DFT results

Compound & Method & Remark & Calculated Tauc gap [eV] & Refractive index at 633 nm \\
\hline
(Al$_{2}$O$_{3}$)$_{0.538}$(Y$_{2}$O$_{3}$)$_{0.171}$(ZrO$_{2}$)$_{0.291}$ glass & r2SCAN with HSE06's shift & a learned potential made the glass & 5.654 & 1.850 \\